Calculated properties

triclinic AlBrI2 (P-1); DD-r2SCANH; calculated smallest direct gap 5.840 eV
orthorhombic LaRhIr2B2 (Cmmm); r²SCAN; states at the Fermi level 0.36 per eV per atom
cubic InAs(111)A/hexagonal CdSe(0001)B interface; r2SCAN+rVV10; work of separation 1.33 J/m²; shortest distance across 2.59 Å; interface dipole -0.04 eV
rhombohedral Ir4P4Te3S (R3), +3% (0001) biaxial strain; BLYP; volume 20 Å³ per atom
monoclinic Sc2Cl3 (C2/m); r2SCAN+rVV10; energy above hull 0.0 meV/atom; cohesive energy 4.56 eV/atom; density 2.75 g/cm³
orthorhombic Ba2Gd(CO3)2F3 (Pbcn); r2SCAN and HSE06; electronic permittivity 2.67; ionic permittivity 6.01; refractive index 1.63; birefringence 0.039; reflectance below the gap 0.058; electronic polarisability 16.8 Å³ per formula unit
cubic SrGeF6 (Fm-3m), holes; r2SCAN with spin–orbit coupling (remark: The holes are so heavy that they may hop rather than move in bands, which the calculation assumes); Seebeck coefficient at 300 K (doping 1e+18 per cm³) 856 μV/K; Seebeck coefficient at 300 K (doping 1e+19 per cm³) 658 μV/K; Seebeck coefficient at 300 K (doping 1e+20 per cm³) 459 μV/K; Seebeck coefficient at 300 K (doping 1e+21 per cm³) 260 μV/K
orthorhombic Y2FeO5 (Pnma); r2SCAN+U; vibrational free energy (50 K) 62 meV/atom; vibrational free energy (100 K) 61 meV/atom; vibrational free energy (200 K) 52 meV/atom; vibrational free energy (298 K) 36 meV/atom; vibrational free energy (600 K) -52 meV/atom; vibrational free energy (1000 K) -224 meV/atom
orthorhombic Ca2TaWN5 (Cmc2_1); r²SCAN; calculated least direct gap with spin-orbit coupling 2.02 eV
tetragonal Ca4Sb2Te (I-42d), conduction electrons; r2SCAN with spin–orbit coupling (remark: The undoped crystal's own electrons and holes change the coefficient by 10 μV/K or more up to 10¹⁸ per cm³ at 900 K, and the second set's often at heavier doping and lower temperature too. Those values hang on the gap, and on giving electrons and holes the same relaxation time. r2SCAN usually makes a gap too narrow. HSE06 gives these bands a gap of 1.66 eV); Seebeck coefficient at 300 K (doping 1e+18 per cm³) -683 μV/K; Seebeck coefficient at 300 K (doping 1e+19 per cm³) -485 μV/K; Seebeck coefficient at 300 K (doping 1e+20 per cm³) -289 μV/K; Seebeck coefficient at 300 K (doping 1e+21 per cm³) -114 μV/K
triclinic Li4FeCrO6 (P1); r2SCAN+U shifted to the HSE06 gap; refractive index at long wavelengths 2.30; electronic permittivity 5.28; refractive index at 589 nm 2.56; birefringence at long wavelengths 0.411; birefringence at 589 nm 0.567; onset of direct absorption at 1 per μm 2.35 eV
largely disordered Pb3Zr on amorphous HfO2 with 7 O/nm² between them; r²SCAN (remark: a learned potential made the glass; this method failed its lab check); effective work function 4.468 eV
monoclinic MgCdSnSeS2 (Cm); HSE06; formation energy -0.8 eV per atom
P63/mmc BN(0001) on Fm-3m MgO(100); r2SCAN+rVV10 with HSE06 band edges; valence offset (film less substrate) -0.22 eV; conduction offset (film less substrate) -1.40 eV
tetragonal Na4SnS4 (P-42_1c); HSE06, with r2SCAN's spin-orbit correction; calculated band gap in the cell 3.20 eV; vs experiment: Na4SnS4 (tetragonal, second modification): band gap = 3.25 eV
trigonal FrU(PO4)2 (P-3m1); r2SCAN+U; site moments (U) 0.89 μB
tetragonal TiPt2Cu (I4/mmm); r²SCAN; electrons per atom (filled shells, Ti 3d) 2.8; band centre from the Fermi level (filled shells, Ti 3d) -2.79 eV; electrons per atom (filled shells, Pt 5d) 9.0; band centre from the Fermi level (filled shells, Pt 5d) -3.98 eV; electrons per atom (filled shells, Cu 3d) 9.7; band centre from the Fermi level (filled shells, Cu 3d) -2.91 eV
monoclinic Al4TiO8 (C2/m), holes; HSE06 with spin–orbit coupling (remark: The holes are so heavy that they may hop rather than move in bands, which the calculation assumes); Seebeck coefficient at 300 K (doping 1e+18 per cm³) 737 μV/K; Seebeck coefficient at 300 K (doping 1e+19 per cm³) 539 μV/K; Seebeck coefficient at 300 K (doping 1e+20 per cm³) 342 μV/K; Seebeck coefficient at 300 K (doping 1e+21 per cm³) 152 μV/K
BaLaCuTeSe2 (Cmcm); r2SCAN with spin–orbit coupling (remark: The undoped crystal's own electrons and holes change the coefficient by 10 μV/K or more up to 10¹⁸ per cm³ at 900 K, and the second set's often at heavier doping and lower temperature too. Those values hang on the gap, and on giving electrons and holes the same relaxation time. r2SCAN usually makes a gap too narrow. HSE06 gives these bands a gap of 1.56 eV); undoped conductivity over relaxation time (a, 600 K) 7.8e-05 ×10¹⁸ per Ω m s; undoped conductivity over relaxation time (a, 900 K) 0.0067 ×10¹⁸ per Ω m s; undoped conductivity over relaxation time (b, 600 K) 1.9e-05 ×10¹⁸ per Ω m s; undoped conductivity over relaxation time (b, 900 K) 0.0017 ×10¹⁸ per Ω m s; undoped conductivity over relaxation time (c, 600 K) 3.2e-05 ×10¹⁸ per Ω m s; undoped conductivity over relaxation time (c, 900 K) 0.0028 ×10¹⁸ per Ω m s
monoclinic Al4(P2S6)3 (C2), F replacing S (FS), 4c position, (x, y, z) = (0.08, 0.02, 0.76), growth chemical potentials minimizing the defect's E_form; r2SCAN+rVV10 with HSE06 band edges (remark: further charges may be stable); formation energy with Fermi level in mid gap 1.34 eV
tetragonal TiV2Mn3 (P4/mmm); r²SCAN; states at the Fermi level per eV per atom of its element (Ti 3d) 0.56; states at the Fermi level per eV per atom of its element (V 3d) 0.29; states at the Fermi level per eV per atom of its element (Mn 3d) 0.46
gamma-Fe2SiO4; HSE06, on the structure from r2SCAN+U, of the electrons alone, at long wavelengths; birefringence 0.025; refractive index 1.966; vs experiment: Fe2SiO4 (fayalite, Pnma): size of the birefringence = 0.05 (at 589 nm), refractive index = 1.88 (at 589 nm, mean of principal indices)
monoclinic C6H12N2NiO6(1 0 0) surface (P2_1), top layer H (out of CH2), then a half layer of H, OH (out of COH), C (out of COH), a half layer of H, CH (out of CH2), C, H and N; r2SCAN+U+rVV10; moment within spheres of topmost atoms (Ni) 1.66 μB
NdVO4 (I41/amd); r2SCAN, harmonic; highest phonon at Γ with LO-TO splitting 955 cm⁻¹